Simulation summary

CaLaBi (I4/mmm, tetragonal) / r²SCAN+rVV10 / ε″ (interband, 3 eV) 15 / ε″ (interband, 5 eV) 8.3
MgNi4B4 (P42/n) / r2SCAN / ε″ (interband, 0.5 eV) 71 / ε″ (interband, 0.75 eV) 49 / ε″ (interband, 1 eV) 37 / ε″ (interband, 1.25 eV) 25 / ε″ (interband, 1.5 eV) 17 / ε″ (interband, 2 eV) 18
LaY3Sb4 (Cmmm, orthorhombic) / r²SCAN+rVV10 / ε″ (interband, 0.5 eV) 1.2 / ε″ (interband, 0.75 eV) 2.7 / ε″ (interband, 1 eV) 11 / ε″ (interband, 1.25 eV) 15 / ε″ (interband, 1.5 eV) 13 / ε″ (interband, 2 eV) 11
Sc2PtZn (Fm-3m, cubic) / r2SCAN / ε″ (interband, 3 eV) 7.8 / ε″ (interband, 5 eV) 11
CaAg3Zn8 (P3m1, trigonal) / r2SCAN / ε″ (interband, 0.5 eV) 104 / ε″ (interband, 0.75 eV) 90 / ε″ (interband, 1 eV) 82 / ε″ (interband, 1.25 eV) 46 / ε″ (interband, 1.5 eV) 32 / ε″ (interband, 2 eV) 24
Cr3GaC2 (P63/mmc) / r2SCAN / ε″ (interband, 3 eV) 14 / ε″ (interband, 5 eV) 12
Sc2IrGa (P4/mmm, tetragonal) / r2SCAN / ε″ (interband, 3 eV) 12 / ε″ (interband, 5 eV) 13
Pd2B (Pnnm) / r2SCAN / ε″ (interband, 3 eV) 13 / ε″ (interband, 5 eV) 10
LuTiSi (P4/nmm, tetragonal) / r2SCAN / ε″ (interband, 3 eV) 14 / ε″ (interband, 5 eV) 6.9
CaIr2In3 (Cmcm) / r2SCAN / ε″ (interband, 0.5 eV) 83 / ε″ (interband, 0.75 eV) 42 / ε″ (interband, 1 eV) 25 / ε″ (interband, 1.25 eV) 17 / ε″ (interband, 1.5 eV) 13 / ε″ (interband, 2 eV) 14
Cu2ZrIn (P6_3/mmc, hexagonal) / r2SCAN / ε″ (interband, 0.5 eV) 18 / ε″ (interband, 0.75 eV) 18 / ε″ (interband, 1 eV) 19 / ε″ (interband, 1.25 eV) 21 / ε″ (interband, 1.5 eV) 19 / ε″ (interband, 2 eV) 28
VNi2P2 (P-3m1, trigonal) / r2SCAN / ε″ (interband, 0.5 eV) 52 / ε″ (interband, 0.75 eV) 32 / ε″ (interband, 1 eV) 30 / ε″ (interband, 1.25 eV) 27 / ε″ (interband, 1.5 eV) 21 / ε″ (interband, 2 eV) 18
La2AgZn16 (R3m, rhombohedral) / r2SCAN / ε″ (interband, 3 eV) 12 / ε″ (interband, 5 eV) 6.1
CrB-type VB (Cmcm) / r2SCAN / ε″ (interband, 3 eV) 18 / ε″ (interband, 5 eV) 10
Sc3WB7 (Cmcm, orthorhombic) / r2SCAN / ε″ (interband, 0.5 eV) 62 / ε″ (interband, 0.75 eV) 28 / ε″ (interband, 1 eV) 30 / ε″ (interband, 1.25 eV) 26 / ε″ (interband, 1.5 eV) 18 / ε″ (interband, 2 eV) 16
Ca2Pt6B (Fm-3m, cubic) / r2SCAN / ε″ (interband, 0.5 eV) 33 / ε″ (interband, 0.75 eV) 16 / ε″ (interband, 1 eV) 19 / ε″ (interband, 1.25 eV) 25 / ε″ (interband, 1.5 eV) 39 / ε″ (interband, 2 eV) 29